First-principles data

Task: estimate the MACE-MPA-0 (a learned potential that was trained on PBE), at its own relaxed structure and not DFT's result for La$_{5}$Si$_{3}$ (I4/mcm, tetragonal).
Answer: volume of the conventional unit cell (Z = 4) 887.7 Å³

Task: estimate the HSE06 hybrid DFT result for wolframite-type ScTaO4 (P2/c).
Answer: volume of the conventional unit cell 139.4 Å³ and number of atoms in the cell 12

Task: estimate the DFT (PBEsol) result for Y$_{3}$TaN$_{4}$ (Cmmm, orthorhombic).
Answer: conventional cell volume 207.0 Å³ and number of atoms in the cell 16

Q: What does r2SCAN meta-GGA give for ScSe$_{2}$ (C2/m, monoclinic)?
A: The conventional cell volume is 258.6 Å³ and the number of formula units Z is 4.